{"compound": "sphalerite-type CdTe", "system": "As–Cl complex (As_{Te}–Cl_{Te})", "method": "hybrid DFT (HSE06)", "remark": "the host may rearrange around As_Te–Cl_Te(+2); shallow levels aren't counted", "highest stable charge [e]": 2}
{"compound": "hexagonal BN", "system": "Al–Al complex (Al_{B}–Al_{B})", "method": "hybrid DFT (HSE06)", "remark": "shallow levels aren't counted", "highest stable charge [e]": 1}
{"compound": "baddeleyite (ZrO₂)", "system": "Sc-for-Zr substitution (Sc_{Zr})", "method": "hybrid DFT (HSE06)", "remark": "the host may rearrange around Sc_Zr(+1); shallow levels aren't counted", "highest stable charge [e]": 1}
{"compound": "α-Al₂O₃", "system": "N-for-O substitution (N_{O})", "method": "hybrid DFT (HSE06)", "remark": "N_O(+4) may not be converged; shallow levels aren't counted", "highest stable charge [e]": 4}
{"compound": "HfZrO4", "space_group": "Pc", "system": "interstitial H next to interstitial H, an ordered alloy", "method": "hybrid DFT (HSE06)", "remark": "shallow levels aren't counted", "highest stable charge [e]": 2, "lowest stable charge [e]": -2}
{"compound": "zinc-blende GaAs", "system": "Cu–Se complex (Cu_{Ga}–Se_{As})", "method": "hybrid DFT (HSE06)", "remark": "shallow levels aren't counted", "highest stable charge [e]": 0, "lowest stable charge [e]": -1}
{"compound": "wurtzite AlN", "space_group": "P63mc", "system": "Ga on Al's site next to Zr on Al's site", "method": "hybrid DFT (HSE06)", "remark": "shallow levels aren't counted", "highest stable charge [e]": 1, "lowest stable charge [e]": -1}
{"compound": "4H-SiC", "system": "Si–O complex (Si_{C}–Oᵢ)", "method": "hybrid DFT (HSE06)", "remark": "the host may rearrange around Si_C–O_i(+4); Si_C–O_i(+4) may not be converged; shallow levels aren't counted", "highest stable charge [e]": 4}
{"compound": "wurtzite GaN", "system": "As–Li complex (As_{N}–Liᵢ)", "method": "hybrid DFT (HSE06)", "remark": "shallow levels aren't counted", "highest stable charge [e]": 2, "lowest stable charge [e]": 1}
{"compound": "α-quartz SiO₂", "space_group": "P3₂21, #154", "system": "Al–Li complex (Al_{Si}–Liᵢ)", "method": "hybrid DFT (HSE06)", "remark": "shallow levels aren't counted", "highest stable charge [e]": 1}
{"compound": "β-Si₃N₄", "system": "O–vacancy complex (O_{N}–V_{N})", "method": "hybrid DFT (HSE06)", "remark": "shallow levels aren't counted", "highest stable charge [e]": 2}
{"compound": "diamond cubic Si", "system": "Te–vacancy complex (Te_{Si}–V_{Si})", "method": "hybrid DFT (HSE06)", "remark": "shallow levels aren't counted", "highest stable charge [e]": 1, "lowest stable charge [e]": -2}
{"compound": "monoclinic Ga₂O₃", "system": "Cl–Fe complex (Cl_{O}–Fe_{Ga})", "method": "hybrid DFT (HSE06)", "remark": "shallow levels aren't counted", "highest stable charge [e]": 1, "lowest stable charge [e]": 0}